At the revTPSS level, trigonal CPSb₂Ti₄ (#164) shows a D(E) averaged from about 0.4 eV below to about 0.4 eV above E_F of 0.615 states/eV per atom. According to HSE, a neutral Zr-on-Ti antisite (site 1 of 3) in Zr2Ti3NbN6 (Pm) (24-atom cell) has a D(E) averaged from about 0.4 eV below to about 0.4 eV above E_F of 0.300 states/eV per atom. According to GGA-PBEsol, orthorhombic ordered Mo₀.₅W₀.₅Cr₂ (#51) has a D(E) averaged from about 0.4 eV below to about 0.4 eV above E_F of 1.317 states/eV per atom. At the rVV10 level, a neutral Te vacancy (next to 3 Zr) in trigonal ordered Hf₀.₈Zr₀.₂S₁.₆Te₀.₄ (#156) (45-atom supercell) shows a D(E) averaged from about 0.4 eV below to about 0.4 eV above E_F of 0.316 states/eV per atom. According to GGA-PBEsol, rhombohedral ordered Sn₀.₅Si₀.₅Pb₇ (#160) has a D(E) averaged from about 0.4 eV below to about 0.4 eV above E_F of 0.299 states/eV per atom. According to GGA-PBEsol, a substitutional Hf impurity at the Co site in L10 CoPt (on 1 of 16 sublattice sites) has a D(E) averaged from about 0.4 eV below to about 0.4 eV above E_F of 1.125 states/eV per atom, a degree of spin polarisation around E_F of -57.89 %, a net spin magnetisation per cell of 32.94 μ_B and a largest on-site spin moment of 1.926 μ_B. At the GGA-PBEsol level, tetragonal AuCu₂GaSe₄ (#121) shows a D(E) averaged from about 0.4 eV below to about 0.4 eV above E_F of 0.542 states/eV per atom. At the MGGAC level, monoclinic B₄Cr₃W (#7) shows a D(E) averaged from about 0.4 eV below to about 0.4 eV above E_F of 0.530 states/eV per atom. According to PBEsol+SOC, tetragonal RhTi₄Zn (#129) ((2,2) superlattice) has a D(E) averaged from about 0.4 eV below to about 0.4 eV above E_F of 0.756 states/eV per atom. According to HISS, neutral antisite Ca on the Pt sublattice (next to 2 Ca and 5 La) in orthorhombic CaLa₃Pt₂ (#26) (24-atom supercell) has a D(E) averaged from about 0.4 eV below to about 0.4 eV above E_F of 0.729 states/eV per atom. At the HSE level, orthorhombic AgPt (#59) shows a D(E) averaged from about 0.4 eV below to about 0.4 eV above E_F of 0.328 states/eV per atom. At the HSE level, a substitutional W impurity at the Zr site (8-fold site) in hexagonal MnSb₃Zr₅ (#193) (on 1 of 20 sublattice sites) shows a D(E) averaged from about 0.4 eV below to about 0.4 eV above E_F of 0.476 states/eV per atom, a degree of spin polarisation around E_F of -3.53 %, a net spin magnetisation per cell of 14.08 μ_B and a largest on-site spin moment of 4.226 μ_B. According to GGA-PBEsol, monoclinic AlCo₂CrY₂ (#12) has a D(E) averaged from about 0.4 eV below to about 0.4 eV above E_F of 1.175 states/eV per atom, a degree of spin polarisation around E_F of 5.90 % and a largest on-site spin moment of 1.885 μ_B. At the HSE level, Hf2V7C6 (P1) shows a D(E) averaged from about 0.4 eV below to about 0.4 eV above E_F of 0.274 states/eV per atom. According to LDA, monoclinic CCd₂SiTi₄ (#10) ((1,1) superlattice) has a D(E) averaged from about 0.4 eV below to about 0.4 eV above E_F of 0.668 states/eV per atom. According to GGA-PBEsol, neutral antisite Co on the vanadium sublattice in cubic CoRhV₆ (#200) (32-atom supercell) has a D(E) averaged from about 0.4 eV below to about 0.4 eV above E_F of 1.071 states/eV per atom.